DFT results

Formula & Space group & Functional & Remark & Result \\
\hline
CuPtAgAl & F-43m & GGA-PBEsol & - & unit-cell volume 230.7 Å³; number of formula units Z 4 \\
C$_2$H$_3$P & Cmc2$_1$, no. 36 & PET-OMat-S+D3(BJ) (machine-learned potential) & doubtful: it relaxed to a cell whose proportions differ from the given one's by over 8% & unit-cell volume 312.6 Å³; number of atoms in the cell 24 \\
Sc$_2$Mg$_5$TiNi$_2$ & P4/mmm, no. 123 & GGA-PBE & - & unit-cell volume 197.0 Å³; number of formula units Z 1; volume per atom 19.70 Å³ \\
Hg$_4$Se$_3$Te & Cm, no. 8 & HISS & - & unit-cell volume (16 atoms) 483.5 Å³ \\
SnTiS2Se2 & P2/m & r²SCAN+rVV10 & - & unit-cell volume 138.1 Å³; number of atoms in the cell 6 \\
Sn$_3$MgO$_4$ & Amm2, no. 38 & r²SCAN+rVV10 & - & unit-cell volume 273.2 Å³; number of formula units Z 2 \\
HfPt$_2$P$_2$ & P-3m1, no. 164 & rMS-RPBEl & - & unit-cell volume 83.40 Å³; number of atoms in the cell 5 \\
Ge$_4$S$_7$O & P1, no. 1 & r²SCAN+rVV10 & - & unit-cell volume 267.2 Å³; number of atoms in the cell 12 \\
Sc$_3$AlN$_4$ & Pm-3m, no. 221 & GGA-PBEsol & - & unit-cell volume 84.54 Å³; number of atoms in the cell 8 \\
Ti3CN2 & Fmmm & GGA-PBEsol & - & unit-cell volume 228.6 Å³; number of atoms in the cell 24 \\
Ca$_2$PtAu$_3$ & R-3m, no. 166 & r²SCAN+SOC & - & unit-cell volume (hexagonal axes, 18 atoms) 363.2 Å³ \\
Re$_3$OsAl$_4$Si$_4$ & P4mm, no. 99 & r²SCAN & - & unit-cell volume (Z = 1) 161.6 Å³ \\
KMn$_2$AsTe & I4mm, no. 107 & r²SCAN+rVV10 & - & unit-cell volume 258.7 Å³; number of atoms in the cell 10 \\
BePbZn$_2$S$_4$ & I-42m, no. 121 & r²SCAN & - & unit-cell volume 332.8 Å³; number of formula units Z 2 \\
In$_2$AlBSb$_4$ & Pmm2, no. 25 & SCAN & - & unit-cell volume (Z = 1) 229.4 Å³ \\
Pd5CuSn4 & P4/mmm & r²SCAN & - & unit-cell volume 173.7 Å³; number of atoms in the cell 10 \\